Calculated properties

* Hg2SeTe [R3m]: SevenNet-l3i5 (machine-learned potential) conventional cell volume (hexagonal axes) 407.5 Å³, number of formula units Z 3, volume per atom 33.96 Å³